## Eu3LaSi4 (#25)
DFT-r2SCAN results
principal component of the electric field gradient at the lanthanum site: -1.68 ×10²¹ V/m²
asymmetry parameter of the electric field gradient at La: 0.31
size of the La NMR quadrupolar coupling CQ: 8.35 MHz
highest ν_NQR(La): 1.77 MHz